Simulation summary

Crystal, Case, Functional, Lattice constant a [Å], Lattice constant b [Å], Lattice constant c [Å], Mean distance from the doped site to its 6 nearest neighbours [Å], Change in volume per atom [%]
thortveitite-type Sc₂Ge₂O₇, "As_Sc center, substitution level 1/6", HSE06, 6.660, 8.675, 4.895, 2.297, 0.975